Calculated properties

Within r2SCAN+rVV10, ThY2Cs3S6 in C2/m, monoclinic is found to have an EFG tensor eigenvalue Vzz for Y of 1.89 ×10²¹ V/m², a η of the EFG at Y of 0.02, an EFG tensor eigenvalue Vzz for Th of 14.8 ×10²¹ V/m², a η of the EFG at Th of 0.01, a Th NQCC (absolute value) of 1114 MHz and a highest pure quadrupole resonance frequency of thorium of 334 MHz.

Pd7Hg3Ba2O14 in C2/m, monoclinic was studied in r2SCAN, where its EFG tensor eigenvalue Vzz for Ba equals 10.8 ×10²¹ V/m², its η of the EFG at Ba equals 0.64, its Ba NQCC (absolute value) equals 61.7 MHz and its highest pure quadrupole resonance frequency of barium equals 32.9 MHz.